Calculated properties

Formula & Space group & Method & Result \\
\hline
monoclinic Rh$_3$CrAs$_4$ & No. 6 & r²SCAN & N_3d(E$_F$) of Cr in states/(eV·Cr atom) 0.68; N_4d(E$_F$) of Rh in states/(eV·Rh atom) 0.44; N_4s(E$_F$) of As in states/(eV·As atom) 0.054; N_4p(E$_F$) of As in states/(eV·As atom) 0.22 \\
hexagonal Ni$_3$Hf$_7$ & No. 186 & r²SCAN & N_5d(E$_F$) of Hf in states/(eV·Hf atom) 0.95; N_3d(E$_F$) of Ni in states/(eV·Ni atom) 0.36 \\
monoclinic GaZn$_2$Ag$_8$ & No. 12 & r²SCAN & N_4d(E$_F$) of Ag in states/(eV·Ag atom) 0.041; N_3d(E$_F$) of Zn in states/(eV·Zn atom) 0.004; N_4s(E$_F$) of Ga in states/(eV·Ga atom) 0.099; N_4p(E$_F$) of Ga in states/(eV·Ga atom) 0.55 \\
orthorhombic InNi$_2$P & No. 59 & r²SCAN & N_3d(E$_F$) of Ni in states/(eV·Ni atom) 0.42; N_5s(E$_F$) of In in states/(eV·In atom) 0.079; N_5p(E$_F$) of In in states/(eV·In atom) 0.18; N_3p(E$_F$) of P in states/(eV·P atom) 0.34 \\
CaPd5Au2 & I4/mmm & r²SCAN & N_3d(E$_F$) of Ca in states/(eV·Ca atom) 0.076; N_4d(E$_F$) of Pd in states/(eV·Pd atom) 0.66; N_5d(E$_F$) of Au in states/(eV·Au atom) 0.091 \\
CrPaAsO6 & P-31c & r2SCAN+U & N_3d(E$_F$) of Cr in states/(eV·Cr atom) 0.11; N_6d(E$_F$) of Pa in states/(eV·Pa atom) 0.017; N_5f(E$_F$) of Pa in states/(eV·Pa atom) 0.063; N_4s(E$_F$) of As in states/(eV·As atom) 0.17; N_4p(E$_F$) of As in states/(eV·As atom) 0.002; N_2p(E$_F$) of O in states/(eV·O atom) 0.048 \\
orthorhombic IrNiCa$_2$Sb$_2$ & No. 72 & r²SCAN & N_3d(E$_F$) of Ca in states/(eV·Ca atom) 0.28; N_3d(E$_F$) of Ni in states/(eV·Ni atom) 0.57; N_5d(E$_F$) of Ir in states/(eV·Ir atom) 0.51; N_5s(E$_F$) of Sb in states/(eV·Sb atom) 0.012; N_5p(E$_F$) of Sb in states/(eV·Sb atom) 0.34 \\
hexagonal Zn$_2$PdMg$_3$Y$_3$ & No. 189 & r²SCAN & N_4d(E$_F$) of Y in states/(eV·Y atom) 1.94; N_4d(E$_F$) of Pd in states/(eV·Pd atom) 0.17; N_3d(E$_F$) of Zn in states/(eV·Zn atom) 0.018 \\
monoclinic Ga$_3$Ti$_2$Zr$_4$C$_3$ & No. 15 & r²SCAN & N_4d(E$_F$) of Zr in states/(eV·Zr atom) 0.60; N_3d(E$_F$) of Ti in states/(eV·Ti atom) 0.60; N_4s(E$_F$) of Ga in states/(eV·Ga atom) 0.024; N_4p(E$_F$) of Ga in states/(eV·Ga atom) 0.31; N_2p(E$_F$) of C in states/(eV·C atom) 0.063 \\
tetragonal Bi$_3$La$_2$Sr$_4$O$_2$ & No. 139 & r2SCAN+rVV10 & N_4d(E$_F$) of Sr in states/(eV·Sr atom) 0.20; N_5d(E$_F$) of La in states/(eV·La atom) 1.26; N_4f(E$_F$) of La in states/(eV·La atom) 0.16; N_6s(E$_F$) of Bi in states/(eV·Bi atom) 0.003; N_6p(E$_F$) of Bi in states/(eV·Bi atom) 0.052; N_2p(E$_F$) of O in states/(eV·O atom) 0.050 \\
monoclinic RhTaSi & No. 11 & r²SCAN & N_5d(E$_F$) of Ta in states/(eV·Ta atom) 0.56; N_4d(E$_F$) of Rh in states/(eV·Rh atom) 0.26; N_3p(E$_F$) of Si in states/(eV·Si atom) 0.069 \\
tetragonal Al$_9$TaSc$_2$ & No. 123 & r²SCAN & N_3d(E$_F$) of Sc in states/(eV·Sc atom) 0.52; N_5d(E$_F$) of Ta in states/(eV·Ta atom) 0.97; N_3p(E$_F$) of Al in states/(eV·Al atom) 0.17 \\
rhombohedral Np$_3$UTl$_3$S$_8$ & No. 166 & r2SCAN+rVV10 & N_3p(E$_F$) of S in states/(eV·S atom) 0.051 \\
orthorhombic GaY$_4$Ge$_3$ & No. 25 & r²SCAN & N_4d(E$_F$) of Y in states/(eV·Y atom) 0.79; N_4s(E$_F$) of Ga in states/(eV·Ga atom) 0.011; N_4p(E$_F$) of Ga in states/(eV·Ga atom) 0.28; N_4s(E$_F$) of Ge in states/(eV·Ge atom) 0.007; N_4p(E$_F$) of Ge in states/(eV·Ge atom) 0.17 \\
monoclinic Ge$_3$Se$_2$S & No. 12 & r²SCAN & N_4s(E$_F$) of Ge in states/(eV·Ge atom) 0.00; N_4p(E$_F$) of Ge in states/(eV·Ge atom) 0.002; N_4p(E$_F$) of Se in states/(eV·Se atom) 0.001; N_3p(E$_F$) of S in states/(eV·S atom) 0.001 \\
LuIrGe & Pnma & r²SCAN & N_5d(E$_F$) of Lu in states/(eV·Lu atom) 0.31; N_4f(E$_F$) of Lu in states/(eV·Lu atom) 0.002; N_5d(E$_F$) of Ir in states/(eV·Ir atom) 0.27; N_4s(E$_F$) of Ge in states/(eV·Ge atom) 0.022; N_4p(E$_F$) of Ge in states/(eV·Ge atom) 0.17 \\